compound  space group  case  method  remark  energy of the lowest plasmon for the best-conducting or the mean polarisation [eV]
Zr5Si3N  P63/mcm  wavelength: 920, thickness: 10  r²SCAN, for the best-conducting or the mean polarisation  above a zero of ε1 at 0.69 eV that is too damped to count  17.27